First-principles data

With r²SCAN, we obtain for Hf2NbTe in P4/mmm a volume-normalized absorption cross section of a small nanosphere in water (400–700 nm) of 14 μm²/μm³ and a volume-normalized absorption cross section of a small nanosphere in water (700–1350 nm) of 4.1 μm²/μm³. Calculations on YRhCuSi2 in I-4m2 with r²SCAN yield a volume-normalized absorption cross section of a small nanosphere in water (400–700 nm) of 23 μm²/μm³ and a volume-normalized absorption cross section of a small nanosphere in water (700–1350 nm) of 6.2 μm²/μm³. Calculations on BaPtCuGa in R3m with r²SCAN yield a volume-normalized absorption cross section of a small nanosphere in water (400–700 nm) of 30 μm²/μm³ and a volume-normalized absorption cross section of a small nanosphere in water (700–1350 nm) of 5.9 μm²/μm³. Calculations on RhZn2In in I4/mmm with r²SCAN yield a volume-normalized absorption cross section of a small nanosphere in water (400–700 nm) of 13 μm²/μm³ and a volume-normalized absorption cross section of a small nanosphere in water (700–1350 nm) of 6.3 μm²/μm³. With r²SCAN, we obtain for Sc4Rh2PdIn in R-3m a volume-normalized absorption cross section of a small nanosphere in water (400–700 nm) of 20 μm²/μm³ and a volume-normalized absorption cross section of a small nanosphere in water (700–1350 nm) of 8.6 μm²/μm³. With r²SCAN, we obtain for Y2AuSi in Amm2 a volume-normalized absorption cross section of a small nanosphere in water (400–700 nm) of 20 μm²/μm³ and a volume-normalized absorption cross section of a small nanosphere in water (700–1350 nm) of 6.1 μm²/μm³. With r²SCAN, we obtain for FeRuIrGa in F-43m a volume-normalized absorption cross section of a small nanosphere in water (400–700 nm) of 8.6 μm²/μm³ and a volume-normalized absorption cross section of a small nanosphere in water (700–1350 nm) of 4.7 μm²/μm³. With r²SCAN, we obtain for Cu2Au2Zn in C2/m a volume-normalized absorption cross section of a small nanosphere in water (400–700 nm) of 29 μm²/μm³ and a volume-normalized absorption cross section of a small nanosphere in water (700–1350 nm) of 1.1 μm²/μm³.